First-principles data

Hf3Zn3N [Fd-3m], Sb substituting for Hf, 1 in 12 by hybrid DFT (HSE06) => density of states within about 0.4 eV of the Fermi level 0.403 states/eV per atom
CaCu2S2 [P-3m1], (10-11) surface, ending in Cu over S, from the bulk band edges by hybrid DFT (HSE06) => surface electron affinity 2.10 eV
TiZn6 [R-3m] by DFT (r2SCAN) => interband ε2 (0.5 eV) 45, interband ε2 (0.75 eV) 28, interband ε2 (1 eV) 26, interband ε2 (1.25 eV) 23, interband ε2 (1.5 eV) 20, interband ε2 (2 eV) 15
Sn2Si2CGe3 [Amm2], 6 GPa by DFT (PBEsol) (remark: without LO-TO splitting) => top optical phonon 542 cm⁻¹